Computed values

1. RuAl<sub>2</sub>(111) on a Si(100) substrate, fit 2: r2SCAN+rVV10 ideal work of separation 2.45 J/m², shortest interatomic distance across the interface 2.36 angstrom, interfacial dipole shift -0.811 eV
2. TmAgSi (space group P-62m), electrons: r2SCAN with spin–orbit coupling (remark: The undoped crystal's own electrons and holes change the coefficient by 10 μV/K or more up to 10²⁰ per cm³ at 300 K, up to 10²¹ at 600 K and up to 10²¹ at 900 K, and the second set's often at heavier doping and lower temperature too. Those values hang on the overlap, and on giving electrons and holes the same relaxation time. r2SCAN can close a real gap. In the DFT code and without spin-orbit coupling, HSE06 gives these bands no gap) Seebeck coefficient at 600 K and a carrier concentration of 1e+18 cm⁻³ -15 μV/K, Seebeck coefficient at 600 K and a carrier concentration of 1e+19 cm⁻³ -15 μV/K, Seebeck coefficient at 600 K and a carrier concentration of 1e+20 cm⁻³ -18 μV/K, Seebeck coefficient at 600 K and a carrier concentration of 1e+21 cm⁻³ -27 μV/K
3. FeIn2S4 (space group Fd-3m): r²SCAN closest Fe–S contact distance 2.37 angstrom, closest In–S contact distance 2.62 angstrom
4. BaBe<sub>2</sub>As<sub>2</sub> (space group P-3m1), (11-20) face: r2SCAN+rVV10 surface energy σ 0.49 J/m²
5. Cu<sub>2</sub>HgSiSeTe<sub>3</sub> (space group Cm), (0 1 0) face, 4.3 Å film: PBEsol (remark: doubtful: the cells may differ in a second way, such as a distortion that only some of them made, so their differences needn't come from the stated change) E<sub>vac</sub> − E<sub>VBM</sub> 5.19 eV
6. K<sub>2</sub>AgVCl<sub>6</sub> (space group P-3m1), neutral Ag-on-K antisite (Ag<sub>K</sub>), 30-atom cell, from the pure elements: LDA (remark: doubtful: it includes the strain energy of another functional's geometry) E<sub>form</sub> 3.87 eV
7. Co3NiAlGe3 (space group R3): r²SCAN 3d orbital population per Co atom (occupied states) 8.1, mean energy of the filled cobalt 3d states measured from the Fermi level -1.73 eV, 3d orbital population per Ni atom (occupied states) 8.9, mean energy of the filled nickel 3d states measured from the Fermi level -2.37 eV, 3p orbital population per Al atom (occupied states) 2.2, mean energy of the filled aluminum 3p states measured from the Fermi level -4.80 eV
8. TiNiP (space group P2<sub>1</sub>/m): r²SCAN Fermi-level density of states 0.74 per eV per atom
9. orthoenstatite-type MgGeO<sub>3</sub>, Ge-on-Mg antisite (Ge<sub>Mg</sub>), site 8c at 0.15 0.12 0.16: r2SCAN with HSE06 band edges (remark: further charges may be stable) zero-phonon line for hole capture in charge state 0 3.43 eV, relaxation energy for hole capture in charge state 0 1.23 eV, average phonon energy for hole capture in charge state 0 66 meV, lower bound on the HR factor for hole capture at charge 0 18.7, classical barrier for nonradiative hole capture in charge state 0 0.98 eV, peak emission energy E<sub>em</sub> for hole capture at charge 0 (if radiative) 2.20 eV
10. Sc<sub>2</sub>RuAg (space group Fm-3m): r²SCAN 3d orbital population per Sc atom (occupied states) 1.8, mean energy of the filled scandium 3d states measured from the Fermi level -2.01 eV, 4d orbital population per Ru atom (occupied states) 7.6, mean energy of the filled ruthenium 4d states measured from the Fermi level -1.94 eV, 4d orbital population per Ag atom (occupied states) 9.7, mean energy of the filled silver 4d states measured from the Fermi level -5.71 eV
11. AlN, complex of a S atom occupying a N lattice site and a Sc atom occupying an Al lattice site (S<sub>N</sub>–Sc<sub>Al</sub>): HSE06 ε(+1/0) − E<sub>v</sub> 4.88 eV, E<sub>c</sub> − ε(+1/0) 0.72 eV
12. wolframite-type NiMoO<sub>4</sub>: PBEsol (remark: not the ground state) V/N 10.2 Å³ per atom
13. Sc7Ir2S2 (space group Imm2): r²SCAN ratio of absorption cross-section to particle volume for a small sphere suspended in water at wavelengths of 400 to 700 nm 17 μm²/μm³, ratio of absorption cross-section to particle volume for a small sphere suspended in water at wavelengths of 700 to 1350 nm 6.2 μm²/μm³
14. Pb<sub>4</sub>SnS<sub>3</sub>Se<sub>2</sub> (space group Imm2), -2% biaxial strain in the (100) plane: PBEsol V/N 25.7 Å³ per atom
15. Zr4Mn7Ge6 (space group Im-3m): r²SCAN size of the Ge NMR quadrupolar coupling C<sub>Q</sub> 22.3 MHz, Ge NQR frequency ν<sub>NQR</sub> (highest line) 3.71 MHz
16. Ba2CaPd4Ge3 (space group P-4m2): r²SCAN shear modulus G 23.5 GPa, E-modulus 63.4 GPa, Poisson coefficient 0.35, ρ<sub>calc</sub> 7.16 g/cm^3, modulus of hydrostatic compression 71.3 GPa, universal elastic anisotropy (A<sub>U</sub>) 0.18
17. ordered Rb<sub>2</sub>Al<sub>2.5</sub>In<sub>0.5</sub> (space group Imm2): HSE06 formation energy per atom 0.01 eV/atom
18. triclinic BrMoO₄Tb (space group P-1): r²SCAN 4p orbital population per Br atom (occupied states) 5.4, occupied Br 4p band center relative to the valence band maximum -1.40 eV
19. Y<sub>3</sub>PbC (space group Pm-3m), Sb atom occupying a Pb lattice site (Sb<sub>Pb</sub>), 1 in 8: LDA electronic DOS in a window of about ±0.4 eV centered on the Fermi energy 0.449 states/eV per atom
20. Na<sub>4</sub>MgGe<sub>2</sub>Se<sub>6</sub> (space group C2): r²SCAN powder d<sub>eff</sub> 4.89 pm/V, maximum SHG coefficient d for parallel pump and harmonic polarizations 11.8 pm/V, Miller δ 0.072 pm/V
21. K<sub>2</sub>Zn(H<sub>2</sub>P<sub>2</sub>O<sub>7</sub>)<sub>2</sub>·2H<sub>2</sub>O (space group P-1), holes: r2SCAN with spin–orbit coupling (remark: The holes are so heavy that they may hop rather than move in bands, which the calculation assumes) Seebeck coefficient at 300 K and a carrier concentration of 1e+18 cm⁻³ 712 μV/K, Seebeck coefficient at 300 K and a carrier concentration of 1e+19 cm⁻³ 514 μV/K, Seebeck coefficient at 300 K and a carrier concentration of 1e+20 cm⁻³ 315 μV/K, Seebeck coefficient at 300 K and a carrier concentration of 1e+21 cm⁻³ 116 μV/K
22. Cs<sub>3</sub>MnCl<sub>6</sub> (space group I4/mmm): HSE06 computed E<sub>g</sub>^dir 2.60 eV
23. amorphous C<sub>46</sub>N<sub>30</sub>Si<sub>16</sub>B<sub>8</sub> (density 2.898 g/cm³): r2SCAN+rVV10 (remark: a learned potential made the glass; the alloy has partly unmixed; this method failed its lab check; its conductivities tend to be low) Allen–Feldman thermal conductivity κ<sub>AF</sub> at T = 100 K 0.470 W/m·K, Allen–Feldman thermal conductivity κ<sub>AF</sub> at T = 150 K 0.819 W/m·K, Allen–Feldman thermal conductivity κ<sub>AF</sub> at T = 200 K 1.12 W/m·K, Allen–Feldman thermal conductivity κ<sub>AF</sub> at T = 250 K 1.37 W/m·K, Allen–Feldman thermal conductivity κ<sub>AF</sub> at T = 400 K 1.85 W/m·K, Allen–Feldman thermal conductivity κ<sub>AF</sub> at T = 500 K 2.03 W/m·K
24. Co<sub>0.75</sub>Re<sub>0.25</sub> (space group P6<sub>3</sub>/mmc), random alloy: r²SCAN V/N 11.7 Å³ per atom
25. Ba<sub>4</sub>NiRh<sub>2</sub>Zn (space group P-6m2): r2SCAN+rVV10 average partial charge on barium by Bader partitioning 0.81 e, average partial charge on nickel by Bader partitioning -0.55 e, average partial charge on rhodium by Bader partitioning -1.21 e, average partial charge on zinc by Bader partitioning -0.24 e
26. Ti<sub>2</sub>Se (space group Pnma), at 600 K: r²SCAN third-order force as a percentage of the second-order force for classical thermal displacements 21, percent of heat-carrying phonon scattering due to four-phonon processes 7, percentage of κ<sub>lat</sub> carried by phonon coherences 11
27. β-SnB<sub>4</sub>O<sub>7</sub>, Cl atom occupying an O lattice site (Cl<sub>O</sub>), site 2a at 0 0.77 0.34: r2SCAN with HSE06 band edges (remark: further charges may be stable) PL band width W(300 K) for hole capture by the 0 state 0.78 eV
28. SrCuSb (space group P6<sub>3</sub>/mmc), Cu vacancy defect (v<sub>Cu</sub>): HSE06 ε(0/-1) − E<sub>v</sub> 0.00 eV, E<sub>c</sub> − ε(0/-1) 0.40 eV
29. antiperovskite La3InN (space group Pm-3m), (110) surface: r²SCAN surface energy σ 1.01 J/m²
30. BaCaAg10 (space group Pmmm): r²SCAN EFG tensor eigenvalue V<sub>zz</sub> for Ba 7.74 ×10²¹ V/m², η<sub>Q</sub>(Ba) 0.00, size of the Ba NMR quadrupolar coupling C<sub>Q</sub> 44.2 MHz, Ba NQR frequency ν<sub>NQR</sub> (highest line) 22.1 MHz, EFG tensor eigenvalue V<sub>zz</sub> for Ca 2.28 ×10²¹ V/m², η<sub>Q</sub>(Ca) 0.07
31. Cs<sub>2</sub>SbBr<sub>6</sub>Cl (space group Fm-3m): HSE06 computed E<sub>g</sub>^dir 1.65 eV, computed band gap including spin-orbit coupling 0.86 eV, computed direct band gap with SOC 1.65 eV
32. Li4Hg4In3 (space group P2/m): r²SCAN Fermi-level density of states 0.32 per eV per atom